First-principles data

compound	space group	system	theory	remark	result
Al$_{5}$As$_{2}$PSe$_{3}$	Pmm2	-	r2SCAN	-	shear modulus 31.6 GPa; Young's modulus E 79.4 GPa; Poisson ratio (ν) 0.26; D$_{calc}$ 3.54 g/cm³; B 54.2 GPa; universal anisotropy index (5G_V/G$_{R}$ + K$_{V}$/K$_{R}$ − 6) 0.96
La$_{2}$CoIn	P4/mmm	-	r2SCAN	-	CIE 1976 lightness 81; a* value -1; CIELAB b* 0.00; chroma C* 1
MoS2	-	Si migration by the interstitial mechanism, bulk 2H, charge 0	CCSD(T) embedded in RPA+	HSE06's gap at that k-point is only 0.21 eV in one structure, and the RPA is unsure at small gaps; The program warned of excitonic_instability and gap_may_close; The region's orbitals weren't clearly set apart from the rest in both structures, so the two regions may not be alike; The program warned of embedding_orbital_count_uncertain, excitonic_instability and gap_may_close; this method missed its lab check	migration energy within the (0 0 1) plane 0.93 eV
Y2Cu12MgO16	Fm-3	-	r2SCAN+U	-	average volume per atom 10.8 Å³ per atom